WMo intermetallic (space group #129), (101) facet, top layer a half layer of Mo, then WMo; r²SCAN; γ_surf: 3.5 J m-2
MgSb4Te7 (space group P-3m1), electrons; r2SCAN + SOC (remark: The undoped crystal's own electrons and holes change the coefficient by 10 μV/K or more up to 10¹⁸ per cm³ at 300 K, up to 10¹⁹ at 600 K and up to 10¹⁹ at 900 K, and the second set's often at heavier doping and lower temperature too. Those values hang on the gap, and on giving electrons and holes the same relaxation time. r2SCAN can close a real gap. HSE06 gives these bands a gap of 0.12 eV); S at carrier concentration 1e+18 cm⁻³ and T = 300 K: -117 uV/K; S at carrier concentration 1e+19 cm⁻³ and T = 300 K: -79 uV/K
V2Pd5Au intermetallic (space group #55); r²SCAN; atomic volume: 15 Å³ per atom
molybdenum nickel phosphide Mo2Ni3P (space group #166), partner: Zn(0001), face: (0 0 1); r2SCAN+rVV10; r2SCAN+rVV10 work of adhesion W_ad with Zn(0001): 4.16 J m-2
Ba3P3O10Cl (space group #29); HSE06; calculated minimum direct band gap: 7.04 eV; calculated fundamental gap including spin–orbit effects: 7.04 eV
K2ZrGe2O7 (space group #15); r²SCAN; 4p-projected electron count per Ge site in the occupied bands: 1.0; occupied Ge 4p band centre relative to the VBM: -3.56 eV; 2p-projected electron count per O site in the occupied bands: 5.1; occupied O 2p band centre relative to the VBM: -1.76 eV
Cu3Au-type Ni3In, under uniaxial strain of -1.2% in the [001] direction; LDA; magnetization M: 0.2 μ_B/atom
C2H3AgClN (space group P21/m), at 0.5 GPa; rVV10; atomic volume: 13 Å³ per atom
SrYMgZr2N5 (space group R3m); HSE06; calculated minimum direct band gap: 2.04 eV
CsCdHgGaSe4 (space group C2); LDA; hole effective mass (harmonic mean over directions): 0.688 m_e
FeTaMoO6 (space group P42nm); r2SCAN+U shifted to the HSE06 gap; long-wavelength index of refraction: 2.49; high-frequency dielectric constant: 6.18; real part of the complex refractive index at 589 nm: 2.77; optical birefringence (λ → ∞): 0.089; refractive-index anisotropy at 589 nm: 0.149; threshold energy for direct absorption of 1 per micrometer: 2.20 eV
indium gallium zinc oxide InGaZnO4 (space group #10), Hf–F complex (Hf_{In}–F_{O}), ordered alloy phase; HSE06; binding energy of the complex for F_{O}• + Hf_{In}• -> (F_{O}–Hf_{In})•• (positive = bound): -0.13 eV